| formula | space group | system | method | remark | result | observed |
|---|---|---|---|---|---|---|
| SrCa2Mg3 | P4/mmm | - | DFT (r2SCAN) | metallic, and in good metals electrons carry most of the heat | B/G 1.80; longitudinal elastic wave velocity (v_l) 4.60 km/s; transverse elastic wave velocity v_t 2.60 km/s; v_m 2.89 km/s; θ_Debye 268 K; κ_min 0.53 W m⁻¹ K⁻¹ | - |
| Ni6PtB3 | P21/m | - | DFT (r2SCAN) | - | lightness (L*) 79; a* 0.00; CIELAB b* 6; CIE 1976 a,b chroma 6 | - |
| ZrTaO4 | P21/c | - | DFT (r2SCAN) | - | N(E_F) 0.49 per eV per atom | - |
| Si5C3 | P3m1 | neutral Li interstitial, 32-atom cell | HISS | - | average DOS within approximately ±0.4 eV of the Fermi level 0.084 states/eV per atom | - |
| Sc2ZrAgO | P4/mmm | - | DFT (r2SCAN) | - | electric field gradient V_zz at Sc 1.72 ×10²¹ V/m²; EFG asymmetry parameter η at the Sc site 0.11; modulus of the scandium nuclear quadrupole coupling e²Qq/h 9.16 MHz; highest Sc NQR frequency 1.96 MHz; electric field gradient V_zz at Zr -1.81 ×10²¹ V/m²; EFG asymmetry parameter η at the Zr site 0.00 | - |
| cadmium(II) sulfide | P63mc | under 6 GPa pressure | DFT-PBEsol | doubtful | mean clamped-ion dielectric constant 6.315; long-wavelength refractive index n_∞ averaged over polarisation directions 2.513 | CdS (wurtzite, P63mc) at ambient pressure: electronic permittivity = 5.32 (298 K), refractive index = 2.529 |
| RuIr3Si2 | Pmc21 | - | DFT (r2SCAN) | - | ħω_p 2.93 eV; √⟨v_F²⟩ 3.27 ×10⁵ m/s; resistivity–mean free path product (ρλ) 20.3 ×10⁻¹⁶ Ω m²; lowest Drude plasma frequency 2.72 eV; maximum plasma frequency 3.25 eV; best-axis ρλ 16.7 ×10⁻¹⁶ Ω m² | - |
| stannous sulfide | Amm2 | P(S) defect (4-fold site), site fraction 1/12 | hybrid DFT (HSE06) | - | average DOS within approximately ±0.4 eV of the Fermi level 0.175 states/eV per atom | - |
| Ba2Ag3In | Cm | - | DFT (r2SCAN) | - | unscreened Drude plasma frequency ħω_p 2.39 eV; smallest principal value of unscreened ħω_p 1.90 eV; lowest plasmon excitation energy 7.94 eV; plasmonic quality factor −ε_1/ε_2 at 633 nm 0.46; solar absorptance α_s (opaque) 40 %; light transmittance τ_v of a 10 nm layer 35 % | - |
| InGa12Al6 | R-3m | - | DFT (r2SCAN) | - | modulus of the aluminum nuclear quadrupole coupling e²Qq/h 2.35 MHz; highest Al NQR frequency 0.638 MHz | - |
| SrZnPF | P4/nmm | - | DFT (r2SCAN) | without LO-TO splitting | maximum zone-center phonon frequency (no LO-TO splitting) 338 cm^-1 | - |
| Hf4PdGa | I422 | - | DFT (r2SCAN) | - | heat of formation -0.4 eV/atom | - |